Simulation summary

Calculations on Sc4Pd2AgIn (R-3m) with DFT-r2SCAN yield a unit-cell volume (hexagonal axes) of 467.5 Å³ and a number of formula units Z of 3.

Calculations on ErNaP2S6 (No. 2) with DFT-r2SCAN yield a unit-cell volume (20 atoms) of 447.2 Å³ and a volume per atom of 22.36 Å³.

With r²SCAN+rVV10, we obtain for Na2H2P2O6·6H2O (C2/c) a unit-cell volume of 1067 Å³, a number of atoms in the cell of 120 and a volume per atom of 8.890 Å³.

With DFT-r2SCAN, we obtain for VRh (Pmma) a unit-cell volume of 53.71 Å³ and a number of formula units Z of 2.

With PET-MAD-S 1.6 (machine-learned potential), we obtain for AuSb4 (Ccce) (remark: doubtful: it relaxed to a cell whose proportions differ from the given one's by over 8%) a unit-cell volume (Z = 4) of 540.9 Å³.

Calculations on Mn2RuPd6 (Fmmm) with DFT-PBEsol (remark: doubtful) yield a unit-cell volume of 508.3 Å³, a number of atoms in the cell of 36 and a volume per atom of 14.12 Å³.

Calculations on Sc3FeO (Pm-3m) with DFT-PBEsol yield a unit-cell volume of 78.34 Å³ and a number of formula units Z of 1.

With MACE-MPA-0 (machine-learned potential), we obtain for CuCo2Ca2O5 (No. 38) a unit-cell volume (20 atoms) of 247.2 Å³.

With DFT-HSE06, we obtain for Ge5Si11 (No. 1) a unit-cell volume of 668.8 Å³ and a number of formula units Z of 2.

With DFT-r2SCAN, we obtain for Cs2GeF4 (P21/m) a unit-cell volume (Z = 2) of 419.6 Å³ and a volume per atom of 29.97 Å³.

Calculations on Hg3MgSe4 (No. 12) with PET-OMAD-S (machine-learned potential) yield a unit-cell volume of 371.6 Å³ and a number of atoms in the cell of 16.

Calculations on NbLaO4 (No. 88) with DFT-PBE yield a unit-cell volume (Z = 4) of 345.6 Å³ and a volume per atom of 14.40 Å³.